We ran r²SCAN on V3Fe (Pm-3n, no. 223) and found that its B0 is 188 GPa.